{"compound": "Pt3Mg2Ge", "space_group": "R-3m, #166", "method": "HSE", "theoretical band-gap energy [eV]": 0.00}
{"compound": "CrLa2C2", "space_group": "C2/m, #12", "method": "r²SCAN", "La 5d partial density of states at the Fermi level per eV per La atom": 0.42, "La 4f partial density of states at the Fermi level per eV per La atom": 0.042, "Cr 3d partial density of states at the Fermi level per eV per Cr atom": 0.55, "C 2p partial density of states at the Fermi level per eV per C atom": 0.086}
{"compound": "SrGeAs2O8", "space_group": "C2/m, #12", "system": "at the lattice parameters of BaGeAs2O8", "method": "HSE", "theoretical band-gap energy [eV]": 4.80}
{"compound": "Al2MgSiN4", "space_group": "Pmn2_1, #31", "method": "HSE", "theoretical band-gap energy [eV]": 5.69}
{"compound": "Ga3Ir2Ru2Hf", "space_group": "I-42d, #122", "method": "r2SCAN+rVV10", "D_calc [g cm⁻³]": 14.15, "energy relative to the most stable decomposition products [meV/atom]": -23, "cohesive energy E_c [eV/atom]": 6.23, "DOS at E_F [per eV per atom]": 0.18}
{"compound": "Ga2CaBa2P4", "space_group": "C2/m, #12", "system": "conduction-band electrons", "method": "r2SCAN with spin–orbit coupling", "remark": "The undoped crystal's own electrons and holes change the coefficient by 10 μV/K or more up to 10¹⁸ per cm³ at 600 K and up to 10¹⁹ at 900 K, and the second set's often at heavier doping and lower temperature too. Those values hang on the gap, and on giving electrons and holes the same relaxation time. r2SCAN usually makes a gap too narrow. HSE06 gives these bands a gap of 0.86 eV", "maximum S²σ/τ at 300 K for abs(S) ≥ 100 μV/K [×10¹⁰ W/(m K² s)]": 11}
{"compound": "CaAuSb", "space_group": "P63mc", "system": "holes", "method": "r2SCAN with spin–orbit coupling", "remark": "The undoped crystal's own electrons and holes change the coefficient by 10 μV/K or more up to 10²⁰ per cm³ at 300 K, up to 10²⁰ at 600 K and up to 10²⁰ at 900 K, and the second set's often at heavier doping and lower temperature too. Those values, of which some even have their sign reversed, hang on the overlap, and on giving electrons and holes the same relaxation time. r2SCAN can close a real gap", "Seebeck coefficient (1e+18 cm⁻³ doping, 300 K) [μV K⁻¹]": 13, "Seebeck coefficient (1e+19 cm⁻³ doping, 300 K) [μV K⁻¹]": 17, "Seebeck coefficient (1e+20 cm⁻³ doping, 300 K) [μV K⁻¹]": 6}
{"compound": "β-trisilicon tetranitride", "system": "C–vacancy defect pair (C_Si–Vac_Si)", "method": "r²SCAN", "remark": "C_Si–v_Si(-4) may not be converged; C_Si–v_Si can rearrange into a lower defect; v_Si(-4) may not be converged; v_Si can rearrange into a lower defect", "pairing energy for (C_Si–Vac_Si)⁴⁻ formed from C_Si⁰ + Vac_Si⁴⁻ (positive if bound) [eV]": 1.02}
{"compound": "Mn2CoO6", "space_group": "P-31m, #162", "method": "r2SCAN+U+rVV10", "electron affinity E_EA of the free-standing monolayer [eV]": 6.72, "M_tot (monolayer) [μB per formula unit]": 7, "monolayer thickness between outermost atomic centers [Å]": 1.89, "relaxation strain of the exfoliated layer [%]": 0.0, "basal spacing of the crystal [Å]": 4.41, "shortest interlayer contact distance d_min [Å]": 3.00}
{"compound": "Au4Mg4Sc3", "space_group": "Immm, #71", "method": "r²SCAN", "plasma frequency ω_p [eV]": 3.81, "v_F,rms [×10⁵ m/s]": 4.70, "resistivity–mean free path product (ρλ) [×10⁻¹⁶ Ω m²]": 18.4, "minimum plasma frequency [eV]": 2.97, "maximum Drude plasma frequency [eV]": 4.83, "product of bulk resistivity and mean free path (ρ_0λ) along the optimal axis [×10⁻¹⁶ Ω m²]": 11.7}
{"compound": "PdCr3N", "space_group": "P-4m2, #115", "method": "r²SCAN", "V_zz at the N nucleus [×10²¹ V/m²]": 1.52, "electric field gradient asymmetry η at the nitrogen nucleus": 0.00, "N quadrupolar coupling constant C_Q (absolute value) [MHz]": 0.753, "highest-frequency N NQR line [MHz]": 0.565}
{"compound": "NiCo2Fe5", "space_group": "I4/mmm, #139", "system": "under biaxial strain of +1% in the (001) plane", "method": "EAM (force field)", "strain-induced change in total energy [meV/atom]": 0.945, "mean in-plane stress σ_∥ (positive = tensile) [GPa]": 1.331}
{"compound": "Pm-3m NdHg(100) on C2/c Li3TaO4(001)", "method": "r2SCAN+rVV10", "shortest nearest-neighbor distance across the interface [Å]": 2.46, "interface dipole potential [eV]": 0.64}
{"compound": "MnGa4", "space_group": "Im-3m", "method": "r²SCAN", "shear modulus [GPa]": 68, "Young's modulus [GPa]": 162}
{"compound": "HgMg3Se4", "space_group": "R-3m, #166", "method": "revPBE0+SOC", "theoretical band-gap energy [eV]": 1.53}
{"compound": "Sn3Ni4Sb9", "space_group": "Cm, #8", "method": "r²SCAN", "N(E_F) with SOC [per eV per atom]": 0.32}